Calculated properties

At the r2SCAN+rVV10 level, GaZr2Te4 (C2/m) shows a distance to the convex hull of 108 meV atom⁻¹, a cohesive energy of 4.39 eV/atom, an electronic density of states at the Fermi level N(EF) of 0.39 per eV per atom, a bare Sommerfeld coefficient of 6.37 mJ/(mol K²), a theoretical density of 5.91 g cm⁻³ and an E_form (SOC) of -0.810 eV/atom. According to r2SCAN, Nb₅V₂Mo₅ (No. 12) has a distance to the convex hull of 54 meV atom⁻¹, a cohesive energy of 5.87 eV/atom, an electronic density of states at the Fermi level N(EF) of 0.72 per eV per atom, a bare Sommerfeld coefficient of 20.5 mJ/(mol K²) and a theoretical density of 8.98 g cm⁻³. At the r2SCAN level, Y₃Sc₇Ni₄ (No. 12) shows a distance to the convex hull of 89 meV atom⁻¹, a cohesive energy of 4.42 eV/atom, an electronic density of states at the Fermi level N(EF) of 0.74 per eV per atom, a bare Sommerfeld coefficient of 24.5 mJ/(mol K²) and a theoretical density of 4.50 g cm⁻³. According to r2SCAN, Ag₃Ga₄ (No. 12) has a distance to the convex hull of 82 meV atom⁻¹, a cohesive energy of 2.78 eV/atom, an electronic density of states at the Fermi level N(EF) of 0.29 per eV per atom, a bare Sommerfeld coefficient of 4.76 mJ/(mol K²) and a theoretical density of 7.97 g cm⁻³. According to r2SCAN, Sc₂Pt₂Ag (No. 127) has a distance to the convex hull of 54 meV atom⁻¹, a cohesive energy of 5.46 eV/atom, an electronic density of states at the Fermi level N(EF) of 0.64 per eV per atom, a bare Sommerfeld coefficient of 7.60 mJ/(mol K²), a theoretical density of 10.55 g cm⁻³ and an E_form (SOC) of -0.979 eV/atom. According to r2SCAN, MnVS₃ (No. 11) has a distance to the convex hull of 39 meV atom⁻¹, a cohesive energy of 4.39 eV/atom, an electronic density of states at the Fermi level N(EF) of 0.34 per eV per atom, a bare Sommerfeld coefficient of 3.95 mJ/(mol K²) and a theoretical density of 3.82 g cm⁻³. At the r2SCAN level, CrAlGe (No. 43) shows a distance to the convex hull of 108 meV atom⁻¹, a cohesive energy of 3.70 eV/atom, an electronic density of states at the Fermi level N(EF) of 0.39 per eV per atom, a bare Sommerfeld coefficient of 2.79 mJ/(mol K²) and a theoretical density of 5.70 g cm⁻³. According to r2SCAN, CoPd₂Pt₂ (No. 139) has a distance to the convex hull of 0.0 meV atom⁻¹, a cohesive energy of 4.97 eV/atom, an electronic density of states at the Fermi level N(EF) of 0.89 per eV per atom, a bare Sommerfeld coefficient of 10.50 mJ/(mol K²), a theoretical density of 15.3 g cm⁻³ and an E_form (SOC) of -0.100 eV/atom. At the r2SCAN level, Ce₂Pd₉Sb₃ (No. 63) shows a distance to the convex hull of 0.0 meV atom⁻¹, a cohesive energy of 4.49 eV/atom, an electronic density of states at the Fermi level N(EF) of 0.52 per eV per atom, a bare Sommerfeld coefficient of 17.1 mJ/(mol K²), a theoretical density of 10.13 g cm⁻³ and an E_form (SOC) of -0.732 eV/atom. At the r2SCAN level, Mg2CuAu4 (I4/mmm) shows a distance to the convex hull of 67 meV atom⁻¹, a cohesive energy of 3.34 eV/atom, an electronic density of states at the Fermi level N(EF) of 0.27 per eV per atom, a bare Sommerfeld coefficient of 4.48 mJ/(mol K²), a theoretical density of 12.07 g cm⁻³ and an E_form (SOC) of -0.351 eV/atom. At the r2SCAN level, cobalt digermanide (CoGe2) (No. 58) shows a distance to the convex hull of 144 meV atom⁻¹, a cohesive energy of 4.09 eV/atom, an electronic density of states at the Fermi level N(EF) of 0.24 per eV per atom, a bare Sommerfeld coefficient of 1.68 mJ/(mol K²) and a theoretical density of 7.33 g cm⁻³. Measurements on CoGe2 (face-centered orthorhombic) find a density of 7.5 g/cm³. According to r2SCAN+rVV10, Tl₅Rh₂Cl₁₂ (No. 12) has a distance to the convex hull of 84 meV atom⁻¹, a cohesive energy of 3.08 eV/atom, an electronic density of states at the Fermi level N(EF) of 0.11 per eV per atom, a bare Sommerfeld coefficient of 4.8 mJ/(mol K²), a theoretical density of 5.70 g cm⁻³ and an E_form (SOC) of -0.978 eV/atom.